Compound & Symmetry & Case & Functional & Remark & net magnetization [μ_B/atom] & measured \\
\hline
BiMgPtO$_{6}$ & P4$_{2}$nm & - & r2SCAN & - & 0.00 & - \\
Fe5Al2Si & Fmmm & - & AM05 & - & 0.00 & - \\
Rh$_{2}$Ni$_{3}$ & Immm & -0.5% biaxial strain in the (100) plane & r²SCAN+rVV10 & - & 0.90 & - \\
SbTe$_{3}$ & R$\bar{3}$m & - & r²SCAN+rVV10 & - & 0.00 & - \\
Zr2Co12As7 & P-6 & - & r2SCAN & - & 0.53 & - \\
PdCo$_{4}$ & C2/m & - & r2SCAN & - & 1.56 & - \\
Ba$_{2}$Mg & P4/mmm & - & r2SCAN & - & 0.01 & - \\
Cu$_{3}$VO$_{4}$ & I$\bar{4}$2m & - & r2SCAN & - & 0.00 & - \\
Ba2CuSe3 & P4/nmm & - & r2SCAN & - & 0.00 & - \\
MgCr$_{2}$O$_{4}$ & Fd$\bar{3}$m & - & RPBE & in its own antiferromagnetic order & 0.00 & - \\
YFe2Al10 & Cmcm & - & r2SCAN & - & 0.00 & - \\
Fe$_{5}$Co & P$\bar{1}$ & - & r2SCAN & - & 2.50 & - \\
SnMoN$_{2}$ & Pmn2$_{1}$ & - & r²SCAN+rVV10 & - & 0.00 & - \\
La5CuTi3O15 & P3c1 & - & r²SCAN+U & the magnetic order is undecided & 0.08 & - \\
Gd$_{2}$PIBr & P3m1 & - & r²SCAN+rVV10 & - & 0.00 & - \\
Sr2MnPd4As3 & P-4m2 & - & r2SCAN & - & 0.00 & - \\
Al$_{4}$C$_{2}$SeS & I$\bar{4}$ & - & r2SCAN & - & 0.00 & - \\
Cs$_{2}$MnI$_{2}$Br$_{4}$ & I4/mmm & - & r²SCAN+U+rVV10 & - & 0.33 & - \\
Ni3Ga & Pm-3m & - & r2SCAN & - & 0.24 & Ni3Ga (Pm-3m): saturation moment per atom 0.029 μB (doped with 0.1 at.% Fe; printed per Fe atom, magnetization) \\
GeAs$_{4}$Se$_{7}$ & P$\bar{3}$m1 & - & optB86b-vdW & - & 0.00 & - \\
D019 Mn$_{3}$Ge & - & - & r2SCAN & - & 0.66 & Mn3Ge (D0_22, I4/mmm): saturation moment per atom 0.23 μB (298 K, composition Mn3.4Ge) \\
CeSn & I4$_{1}$/amd & - & PBEsol+SOC & - & 0.24 & - \\
Ti3SnC2 MAX phase & P63/mmc & - & r2SCAN & - & 0.00 & - \\
KCaCoCl$_{5}$ & C2/c & - & r²SCAN+U+rVV10 & - & 0.00 & - \\
Mn2FeSi & P4/mmm & - & vdW-DF-cx & - & 0.75 & - \\
Eu$_{2}$Cu$_{5}$Al$_{5}$ & Pmmm & - & r2SCAN & - & 0.00 & - \\
Mn$_{2}$RhSe$_{4}$ & C2/m & spins parallel & HSE06 & - & 1.21 & - \\
Rb2US2Br2 & I4/mmm & - & r²SCAN+rVV10 & - & 0.00 & - \\
Pb$_{2}$CrF$_{6}$ & P$\bar{1}$ & - & r²SCAN+U & - & 0.00 & - \\
distorted rutile MoO$_{2}$ & - & - & BEEF-vdW & - & 0.00 & - \\
Ag$_{3}$MnO$_{4}$ & C2/c & - & r²SCAN+U & - & 0.25 & - \\
MnSi2 & P4/mmm & - & r2SCAN & - & 0.00 & - \\